{"formula": "CuDySb2", "sg": "P4/nmm", "xc": "DFT-PBEsol", "conventional cell volume [Å³]": 175.2, "number of formula units Z": 2}
{"formula": "AlB2-type Si2Y", "xc": "DFT-HSE06", "conventional cell volume (Z = 1) [Å³]": 56.94}
{"formula": "CGeSi2", "sg": "R3m", "xc": "PET-OMat-S (machine-learned potential)", "conventional cell volume (hexagonal axes, 12 atoms) [Å³]": 192.8}
{"formula": "Br2Cs5S4Sb", "sg": "Amm2", "xc": "r2SCAN+rVV10", "conventional cell volume (24 atoms) [Å³]": 1004, "volume per atom [Å³]": 41.84}
{"formula": "CdTe", "sg": "P6422", "xc": "optB88-vdW", "remark": "doubtful: the cell's symmetry or starting geometry may have kept it from a lower structure", "conventional cell volume [Å³]": 197.5, "number of atoms in the cell": 6}
{"formula": "LaZnGa", "sg": "P63/mmc", "xc": "DFT-r2SCAN", "conventional cell volume [Å³]": 140.8, "number of formula units Z": 2, "volume per atom [Å³]": 23.47}
{"formula": "alpha-AgS2Sb", "sg": "C2/c", "xc": "DFT-r2SCAN", "conventional cell volume (32 atoms) [Å³]": 773.8}
{"formula": "InMg2N4Sb", "sg": "Pc", "xc": "DFT-r2SCAN", "conventional cell volume [Å³]": 223.4, "number of atoms in the cell": 16}
{"formula": "Ag2Au3CuSn2", "sg": "Pn-3m", "xc": "PET-OMat-S (machine-learned potential)", "conventional cell volume [Å³]": 305.4, "number of atoms in the cell": 16}
{"formula": "EuGa2Mg5", "sg": "Immm", "xc": "DFT-PBEsol", "conventional cell volume (Z = 2) [Å³]": 363.2}
{"formula": "Ag2SbSn", "sg": "Fm-3m", "xc": "DFT-HSE06", "conventional cell volume (Z = 4) [Å³]": 363.4}
{"formula": "zinc-blende ClCu", "xc": "r2SCANh", "conventional cell volume [Å³]": 155.3, "number of formula units Z": 4}
{"formula": "GeTe3Zr3", "sg": "I4132", "xc": "r2SCAN+rVV10", "conventional cell volume (Z = 8) [Å³]": 1436, "volume per atom [Å³]": 25.65}
{"formula": "MgPd9In2", "sg": "P4/mmm", "xc": "DFT-r2SCAN", "conventional cell volume (Z = 1) [Å³]": 188.6}
{"formula": "SZn", "sg": "P63mc", "xc": "Stillinger-Weber (force field)", "conventional cell volume (Z = 14) [Å³]": 553.0}
{"formula": "InS4Sn2", "sg": "Cmmm", "xc": "DFT-r2SCAN", "conventional cell volume (Z = 2) [Å³]": 338.5}
{"formula": "Ga4NP2As", "sg": "Amm2", "xc": "PET-OMAD-S (machine-learned potential)", "conventional cell volume (16 atoms) [Å³]": 292.7}
{"formula": "K3S3Sb", "sg": "R3m", "xc": "DFT-r2SCAN", "conventional cell volume (hexagonal axes) [Å³]": 643.4, "number of atoms in the cell": 21}
{"formula": "Ca6O17P4Sr", "sg": "R-3m", "xc": "DFT-r2SCAN", "conventional cell volume (hexagonal axes) [Å³]": 1075, "number of atoms in the cell": 84}
{"formula": "ordered Sn0.5Ge0.5S2", "sg": "I41/a", "xc": "rVV10", "conventional cell volume (24 atoms) [Å³]": 587.1}
{"formula": "BiClSe", "sg": "C2/m", "xc": "r2SCAN+D4", "conventional cell volume (12 atoms) [Å³]": 364.4}
{"formula": "C3S2Ta4", "sg": "R3m", "xc": "DFT-r2SCAN", "conventional cell volume (hexagonal axes) [Å³]": 376.1, "number of formula units Z": 3}
{"formula": "Nb3O8V", "sg": "Immm", "xc": "DFT (LDA)", "remark": "doubtful", "conventional cell volume [Å³]": 263.7, "number of formula units Z": 2, "volume per atom [Å³]": 10.99}
{"formula": "C3HfZr2", "sg": "P3m1", "xc": "MACE-MPA-0 (machine-learned potential)", "conventional cell volume (Z = 1) [Å³]": 97.14}